crystal  space group  case  experiment  functional  remark  result
CsRb2Ca2Cl7  I4/mmm  -  -  r²SCAN+rVV10 shifted to the HSE06 gap  -  refractive index at long wavelengths 1.62; electronic permittivity 2.61; refractive index at 589 nm 1.63; birefringence at long wavelengths 0.004; birefringence at 589 nm 0.004; Abbe number 47
Ru6ZnAl5  Immm  -  -  r²SCAN  metallic, and in good metals electrons carry most of the heat  bulk over shear modulus 1.94; longitudinal sound speed 6.63 km/s; transverse sound speed 3.66 km/s; mean sound speed 4.08 km/s; Debye temperature 513 K; minimum lattice thermal conductivity 1.4 W/(m K)
Y3ONSe2  C2/m  -  -  r²SCAN  -  electronic permittivity 5.92; ionic permittivity 8.94; refractive index 2.43; birefringence 0.082; reflectance below the gap 0.174; electronic polarisability 21.6 Å³ per formula unit
lithium tetrabromoaluminate  P-42c  -  -  r²SCAN+rVV10  -  mean Bader charge (Li) 0.90 e; mean Bader charge (Al) 2.36 e; mean Bader charge (Br) -0.81 e
K2BaIrO5  Immm  -  -  vdW-DF-cx  -  density of states within about 0.2 eV of the Fermi level 0.758 states/eV per atom
Mg2Al2S3Te2  P-3m1  biaxially strained by -0.8% in the (0001) plane  -  r²SCAN+D3(BJ)  -  computed smallest direct gap 3.263 eV
MgLaAlPb2  P3m1  -  -  r²SCAN  -  lowest optical phonon at the zone centre (negative if imaginary) 52.68 cm⁻¹
La3ScIn4  P4/mmm  -  -  r²SCAN  -  width of hyperbolic range 0.00 eV; mean interband ε2 from 800 to 2500 nm 40
C21H21ClSn  R3  -  -  r²SCAN+rVV10  -  electron mass (in the ab plane) 5.6 m_e; electron mass (along c) 2.8 m_e
AuIn2Cu2Sb  R-3m  -  -  HSE  -  density of states within about 0.2 eV of the Fermi level 0.270 states/eV per atom
Pt8Ga2As  P4/mmm  -  -  r²SCAN  -  mean Bader basin volume (Pt) 17.1 Å³; mean Bader basin volume (Ga) 10.3 Å³; mean Bader basin volume (As) 13.0 Å³
Y3CoIn  P-1  -  -  r²SCAN  -  quadrupole coupling size (In) 184 MHz; highest NQR line (In) 29.0 MHz
YFePdSi2  I-4m2  -  -  SevenNet-l3i5 (machine-learned potential)  without LO-TO splitting  highest zone-center phonon frequency 391 cm-1
BaZnOSe  Cmcm  -  -  r²SCAN  -  rms displacement along one axis at 0 K (Ba) 0.039 Å; rms displacement along one axis at 0 K (Zn) 0.043 Å; rms displacement along one axis at 0 K (O) 0.070 Å; rms displacement along one axis at 0 K (Se) 0.043 Å
Ag2HOCl  P4mm  -  -  HSE06+D3(BJ)  -  volume 14.7 Å³/atom
K3Tl2O4  C2/c  -  -  r²SCAN  -  computed band gap 0.00 eV
MnRhAs2(001) slab  Pmc2_1  top layer As, then As and, on the other side, top layer MnRh, then As  -  r²SCAN  -  mean surface energy 1.37 J/m²; mean tensile surface stress averaged over directions 2.2 N/m
CaWN3  C2/m  -  -  r²SCAN  -  computed least direct gap 1.78 eV; computed band gap with spin-orbit coupling 1.70 eV
LuAu2In  Fm-3m  -  -  r²SCAN  -  colour CIELAB (L*) 91; colour CIELAB (a*) -3; colour CIELAB (b*) 15; colour CIELAB (C*) 15
Er3CuSnS7  P63  Cu vacancy  -  DD-RSH-CAM  4f levels left out  transition level above valence band (+1/-1) 0.81 eV; transition level below conduction band (+1/-1) 2.07 eV
MgPdAu2  P4/mmm  -  -  r²SCAN  -  highest phonon energy 33 meV
FeAlN2  Pna2_1  -  -  HSE  -  computed band gap 3.26 eV
Ca6Pd3Pt  P2_1/m  -  -  r²SCAN  -  electrons per atom (filled shells, Pd 4d) 9.7; band centre from the Fermi level (filled shells, Pd 4d) -2.88 eV; electrons per atom (filled shells, Pt 5d) 9.5; band centre from the Fermi level (filled shells, Pt 5d) -3.00 eV
Sr3Ru4Sn4  I-43m  -  -  r²SCAN  -  states at the Fermi level per eV per atom of its element (Sr 4d) 0.33; states at the Fermi level per eV per atom of its element (Ru 4d) 1.09; states at the Fermi level per eV per atom of its element (Sn 5s) 0.041; states at the Fermi level per eV per atom of its element (Sn 5p) 0.35
Mg2Ag3Sn  P2/m  -  -  r²SCAN  -  states at the Fermi level per eV per atom of its element (Ag 4d) 0.027; states at the Fermi level per eV per atom of its element (Sn 5s) 0.066; states at the Fermi level per eV per atom of its element (Sn 5p) 0.41
α-zinc borate phosphate  -  300 K  -  r²SCAN  -  lattice thermal conductivity 1.7 W/(m K); isotopically pure lattice thermal conductivity 1.8 W/(m K); lattice thermal conductivity in 100 nm grains 1.5 W/(m K); lattice thermal diffusivity 0.68 mm²/s; isochoric heat capacity 2.55 MJ/(m³ K); heat capacity weighted anharmonic linewidth percent of frequency 3.6
rhombohedral Zr3O(0001)/rock-salt ErAs(100) interface  -  -  -  r²SCAN+rVV10  -  work of separation 2.58 J/m²; shortest distance across 2.80 Å; contact potential 0.31 eV
Rb2TiO(P2O7)  Pnma  -  -  r²SCAN  -  formation energy -2.66 eV/atom
Rb7SmFe6O2(PO4)8  P-1  -  -  r²SCAN+U  4f levels left out  energy above hull 0.0 meV/atom; density 3.75 g/cm³; net moment without 4f moments 0.00 μB per formula unit
SrLa2O4  Cmcm  -  -  HSE  -  computed band gap 4.05 eV
hexagonal perovskite Ba3MgSb2O9  -  121Sb Mössbauer spectroscopy  -  r²SCAN  -  isomer shift against InSb (Sb) 7.86 mm/s; quadrupole coupling (Sb) -0.94 mm/s; field gradient Vzz (Sb) 2.13 ×10²¹ V/m²; field gradient's asymmetry (Sb) 0.00
NaNbO3  Pnma  -  NaNbO3 (Pbcm): bulk modulus 157.5 GPa (298 K)  r²SCAN  -  bulk modulus 68 GPa